Formula	Symmetry	Theory	Remark	Magnetic moment per formula unit [μB]
UCuC2	P4/nmm	GGA-PBEsol	another spin order may be lower	0.74
tetragonal iridium mercury arsenide Ir₂HgAs₂	No. 139	r²SCAN	-	0.00
tetragonal Fe-Pt-Pd compound FePt₃Pd₁₂	No. 123	r²SCAN	-	7.79
FePt2Zn	P4/mmm	r²SCAN	-	3.7
tetragonal Ti-Mn-Co-Pb compound TiMnCo₄Pb₂	No. 129	AM05	another spin order may be lower	7.03
trigonal LiB₂C₂	No. 164	optB86b-vdW	-	0.00
hexagonal Nb-Ru-Co compound NbRu₃Co₂	No. 187	AM05	another spin order may be lower	2.12
rhombohedral Ca-Mg-Ni compound Ca₃Mg₂Ni₁₃	No. 166	r2SCAN+rVV10	-	4.67
rhombohedral W-Co compound WCo	No. 166	GGA-PBEsol	-	0.44
tetragonal diiron arsenide	No. 129	DFT-LDA	other calculations of this phase find no net moment	3.25
Fe3Pd12Cu	P4/mmm	r²SCAN	-	14.11
monoclinic thallium manganese oxide Tl₂MnO₃	No. 11	r2SCAN+U	-	0.00